We ran rev-vdW-DF2 on MnGeO2 (Cmc21) and found that its total magnetic moment is 0.00 μB per formula unit.
When BaMn₂Ti₂O₇ (barium manganese titanium oxide) (Imm2) is calculated with r²SCAN+U, the total magnetic moment is 0.00 μB per formula unit.
When FNTh (P4/nmm) is calculated with DFT-HSE06, the total magnetic moment is 0.00 μB per formula unit.
We ran r²SCAN+rVV10 on the Sr-Pt-Bi compound SrPt₂Bi₂ (P2₁/m) and found that its total magnetic moment is 0.00 μB per formula unit.
We ran DFT-r2SCAN on Sr₂CaTaO₆ (strontium calcium tantalum oxide) (P2₁/c) and found that its total magnetic moment is 1.0 μB per formula unit.
When CoPSe (Pbca) is calculated with DFT-PBEsol, the total magnetic moment is 0.00 μB per formula unit.
When As₂GeK₂ (Ibam) is calculated with HSE06+D3, the total magnetic moment is 0.00 μB per formula unit.
We ran r²SCAN+rVV10 on AlCsSb₄Sn₂Ti₉ (P-6m2) (remark: the magnetic order is undecided) and found that its total magnetic moment is 0.28 μB per formula unit.